DFT results

At the r2SCAN meta-GGA level, Ca3Pt4Sn4 (space group I-43m) shows a N(E$_F$) including spin-orbit coupling of 0.48 per eV per atom. At the r2SCAN meta-GGA level, Sr$_4$PdPt$_2$ (space group #8) shows a N(E$_F$) including spin-orbit coupling of 0.38 per eV per atom. At the r2SCAN meta-GGA level, TiMn$_6$Sn$_6$ (space group #191) shows a N(E$_F$) including spin-orbit coupling of 0.85 per eV per atom. At the r2SCAN meta-GGA level, Mg5RhAu2In2 (space group P4/mbm) shows a N(E$_F$) including spin-orbit coupling of 0.36 per eV per atom. According to r²SCAN+rVV10, CsCu$_2$OsCl$_8$ (space group #12) has a N(E$_F$) including spin-orbit coupling of 0.40 per eV per atom. According to r2SCAN meta-GGA, Ca$_2$FeRhSn$_4$ (space group #38) has a N(E$_F$) including spin-orbit coupling of 0.36 per eV per atom. At the r2SCAN meta-GGA level, ZnGa14Sn (space group P4/mmm) shows a N(E$_F$) including spin-orbit coupling of 0.36 per eV per atom. At the r2SCAN meta-GGA level, La3IrZn3 (space group C2/m) shows a N(E$_F$) including spin-orbit coupling of 0.83 per eV per atom and a SOC-corrected cohesive energy of 3.65 eV/atom. At the r2SCAN meta-GGA level, Ti$_4$Ta$_2$C$_3$Sb$_3$ (space group #15) shows a N(E$_F$) including spin-orbit coupling of 0.50 per eV per atom. At the r2SCAN meta-GGA level, YIrSi$_2$ (space group #63) shows a N(E$_F$) including spin-orbit coupling of 0.41 per eV per atom and a SOC-corrected cohesive energy of 5.94 eV/atom. At the r²SCAN+rVV10 level, CsYbS2 (space group R-3m) shows a N(E$_F$) including spin-orbit coupling of 0.47 per eV per atom. At the r2SCAN meta-GGA level, MgHf$_4$Pd$_{15}$ (space group #123) shows a N(E$_F$) including spin-orbit coupling of 0.22 per eV per atom. According to r2SCAN meta-GGA, Ba$_2$PtAu$_6$Bi (space group #12) has a N(E$_F$) including spin-orbit coupling of 0.37 per eV per atom. At the r2SCAN meta-GGA level, V$_4$W$_3$Ru (space group #47) shows a N(E$_F$) including spin-orbit coupling of 0.43 per eV per atom and a SOC-corrected cohesive energy of 6.11 eV/atom. According to r2SCAN meta-GGA, Sc$_6$InSn (space group #123) has a N(E$_F$) including spin-orbit coupling of 0.68 per eV per atom. At the r²SCAN+rVV10 level, In$_8$SbAs$_7$ (space group #216) shows a N(E$_F$) including spin-orbit coupling of 0.00 per eV per atom.